14H-lead iodide, ultrathin sheet, 1-layer; rVV10; cleavage energy: 0.25 J/m^2